Simulation summary

compound, system, functional, remark, standard deviation over sites of the vertical level above valence band (charge +2 to +1) [eV], standard deviation over sites of the vertical level above valence band (charge 0 to +1) [eV], standard deviation over sites of the vertical level above valence band (charge 0 to -1) [eV], standard deviation over sites of the vertical level above valence band (charge -1 to 0) [eV]
amorphous Si4O5N2, N vacancy, HSE, this method missed its lab check in oxides; a learned potential made the glass; HSE06 spreads holes too much in silica, 1.85, 0.67, 0.26, 0.52